DFT results

| Formula | Symmetry | Functional | Remark | Result |
|---|---|---|---|---|
| AuGa5Te8 | C2 | HSE06 + spin-orbit coupling | - | intrinsic Seebeck coefficient at 300 K -302 uV/K; intrinsic Seebeck coefficient at 600 K -205 uV/K; intrinsic Seebeck coefficient at 900 K -156 uV/K |
| Bi4SSe5 | C2/m | HSE06 + spin-orbit coupling | - | Seebeck coefficient along the maximum-conductivity direction at zero doping and T = 300 K -105 uV/K; Seebeck coefficient along the maximum-conductivity direction at zero doping and T = 600 K -122 uV/K; Seebeck coefficient along the maximum-conductivity direction at zero doping and T = 900 K -124 uV/K; Seebeck coefficient S of the undoped material at 300 K along the axis of second-highest conductivity -48 uV/K; Seebeck coefficient S of the undoped material at 600 K along the axis of second-highest conductivity -85 uV/K; Seebeck coefficient S of the undoped material at 900 K along the axis of second-highest conductivity -112 uV/K |
| Ag2HgSnTe3S | Cm | HSE06 + spin-orbit coupling | - | intrinsic Seebeck coefficient at 300 K -402 uV/K; intrinsic Seebeck coefficient at 600 K -242 uV/K; intrinsic Seebeck coefficient at 900 K -182 uV/K |
| Sr5Bi2Te2S6 | P-3m1 | r2SCAN + spin-orbit coupling | The undoped crystal's own electrons and holes change the coefficient by 10 μV/K or more up to 10¹⁸ per cm³ at 600 K and up to 10¹⁹ at 900 K, and the second set's often at heavier doping and lower temperature too. Those values, of which some even have their sign reversed, hang on the gap, and on giving electrons and holes the same relaxation time. r2SCAN usually makes a gap too narrow. HSE06 gives these bands a gap of 0.61 eV | intrinsic Seebeck coefficient at 300 K -462 uV/K; intrinsic Seebeck coefficient at 600 K -276 uV/K; intrinsic Seebeck coefficient at 900 K -206 uV/K |
| tungsten(IV) sulfide (WS2) | P-6m2 | HSE06 + spin-orbit coupling | - | thermopower S (undoped, a direction, 900 K) -176 uV/K |
| Ag2BaGeS2Se2 | C2 | HSE06 + spin-orbit coupling | - | intrinsic Seebeck coefficient at 600 K -155 uV/K; intrinsic Seebeck coefficient at 900 K -92 uV/K |
| CuK5Sb2 | R-3m | HSE06 + spin-orbit coupling | - | thermopower S (undoped, a direction, 900 K) -679 uV/K; thermoelectric power of the undoped crystal parallel to the c axis at 900 K -729 uV/K |
| cubic scandium(III) nitride | - | r2SCAN + spin-orbit coupling | The undoped crystal's own electrons and holes change the coefficient by 10 μV/K or more up to 10¹⁹ per cm³ at 600 K and up to 10²⁰ at 900 K, and the second set's often at heavier doping and lower temperature too. Those values, of which some even have their sign reversed, hang on the gap, and on giving electrons and holes the same relaxation time. r2SCAN usually makes a gap too narrow. HSE06 gives these bands a gap of 0.91 eV | intrinsic Seebeck coefficient at 300 K -207 uV/K; intrinsic Seebeck coefficient at 600 K -113 uV/K; intrinsic Seebeck coefficient at 900 K -84 uV/K |
| NaCuTe | P4/nmm | r2SCAN + spin-orbit coupling | - | intrinsic Seebeck coefficient at 600 K -572 uV/K; intrinsic Seebeck coefficient at 900 K -407 uV/K |
| AlBMo MAB phase | - | r2SCAN + spin-orbit coupling | The undoped crystal's own electrons and holes change the coefficient by 10 μV/K or more up to 10²¹ per cm³ at 300 K, up to 10²¹ at 600 K and up to 10²¹ at 900 K, and the second set's often at heavier doping and lower temperature too. Those values, of which some even have their sign reversed, hang on the overlap, and on giving electrons and holes the same relaxation time. r2SCAN can close a real gap. HSE06 gives these bands no gap | thermoelectric power of the undoped crystal parallel to the c axis at 300 K -12 uV/K; thermoelectric power of the undoped crystal parallel to the c axis at 600 K -16 uV/K; thermoelectric power of the undoped crystal parallel to the c axis at 900 K -15 uV/K |
| alpha-stannous sulfide | Pnma | HSE06 + spin-orbit coupling | - | thermopower S (undoped, a direction, 600 K) -844 uV/K; thermopower S (undoped, a direction, 900 K) -645 uV/K; Seebeck coefficient S_b of the undoped material at 600 K -217 uV/K; Seebeck coefficient S_b of the undoped material at 900 K -94 uV/K; thermoelectric power of the undoped crystal parallel to the c axis at 600 K -382 uV/K; thermoelectric power of the undoped crystal parallel to the c axis at 900 K -282 uV/K |
| Ag5PS4Te2 | Amm2 | HSE06 + spin-orbit coupling | - | thermoelectric power of the undoped crystal parallel to the c axis at 300 K -56 uV/K; thermoelectric power of the undoped crystal parallel to the c axis at 600 K -39 uV/K; thermoelectric power of the undoped crystal parallel to the c axis at 900 K -35 uV/K |
| Ba2N3V | Cmce | r2SCAN + spin-orbit coupling | - | intrinsic Seebeck coefficient at 900 K -613 uV/K |
| Ca3HfN6Zr2 | C2/m | HSE06 + spin-orbit coupling | - | Seebeck coefficient along the maximum-conductivity direction at zero doping and T = 900 K -226 uV/K; Seebeck coefficient S of the undoped material at 900 K along the axis of second-highest conductivity -222 uV/K; thermoelectric power of the undoped crystal along its least conducting principal axis at 900 K -512 uV/K |